{"compound": "CdZn₂SeTeS", "space_group": "Cm", "method": "hybrid DFT (HSE06)", "isotropic aggregate V_S [km/s]": 2.106, "Debye characteristic temperature from elastic data [K]": 237.7}